Formula  Symmetry  Case  Theory  Molar heat capacity at constant volume at 298 K (harmonic, r²SCAN) [J/(mol K)]
FeNi3B2  Fmm2, No. 42  -  r2SCAN, harmonic, at constant volume  124.8
LiAg3O2  Ibam, No. 72  element: Ag  r2SCAN, harmonic, at constant volume  129.6
CoMnN2  R3m  -  r2SCAN, harmonic, at constant volume  75.6
Sr3TeO4Br2  Amm2  -  r2SCAN, harmonic, at constant volume  216
Tb4C2N  R-3m, No. 166  element: C  r2SCAN+rVV10, harmonic, at constant volume  150.5
CaMgMo2N4  P-3m1, No. 164  -  r2SCAN, harmonic, at constant volume  138.4
Zr6Co2N  P21/c, No. 14  -  r2SCAN, harmonic, at constant volume  206.1
LaCuOSe  P4/nmm, No. 129  element: Cu  r2SCAN, harmonic, at constant volume  91.6
Ag2ZnIn2S5  C2221, No. 20  -  r2SCAN+rVV10, harmonic, at constant volume  229
TaNbC2  R-3m  -  r2SCAN, harmonic, at constant volume  73.6
Rb3AuSn4  Pmmn  -  r2SCAN, harmonic, at constant volume  196.8
PdPtBe4  F222, No. 22  element: Be  r2SCAN, harmonic, at constant volume  118.2
La2Au3In5  Cmc21, No. 36  -  r2SCAN, harmonic, at constant volume  245
Na2ZnS2  Ibam, No. 72  -  r2SCAN, harmonic, at constant volume  116.5
TlAgI2  I4/mcm  -  r2SCAN+rVV10, harmonic, at constant volume  98.8
Ba6ThO8  Fm-3m, No. 225  -  r2SCAN, harmonic, at constant volume  342
ordered Ba0.875Ca0.125O2  Cm, No. 8  -  r2SCAN, harmonic, at constant volume  63.9
Sc4Al2O  I4/mmm, No. 139  -  r2SCAN, harmonic, at constant volume  154.0
LiMgH3  R-3, No. 148  -  r2SCAN, harmonic, at constant volume  61.5
ordered InAs0.5P0.5  P-4m2, No. 115  -  r2SCAN+rVV10, harmonic, at constant volume  46.2
MnGaAl2  I4/mmm, No. 139  -  r2SCAN, harmonic, at constant volume  90.8
Ba35PtO36  Amm2, No. 38  -  r2SCAN, harmonic, at constant volume  1663
Ti2ZnN MAX phase  -  -  r2SCAN+rVV10, harmonic, at constant volume  80.8
Pd12Au3Sb  Im-3m, No. 229  -  r2SCAN, harmonic, at constant volume  386
Sc7Pd3H8  P4/mmm  element: H  r2SCAN, harmonic, at constant volume  261
Sc2TcCu  Fm-3m, No. 225  -  r2SCAN, harmonic, at constant volume  93.6
NaAu5  P6/mmm, No. 191  -  r2SCAN, harmonic, at constant volume  146.4
ScRuGe  P-62m  element: Ge  r2SCAN, harmonic, at constant volume  69.0
CsSrI3  Cmcm, No. 63  -  r2SCAN, harmonic, at constant volume  123.5
Ac4Bi2MgO4  I4/mmm, No. 139  -  r2SCAN, harmonic, at constant volume  250
Ti3BO  Cmcm, No. 63  -  r2SCAN, harmonic, at constant volume  98.0
Ba2InNbO6  Fm-3m  -  r2SCAN, harmonic, at constant volume  206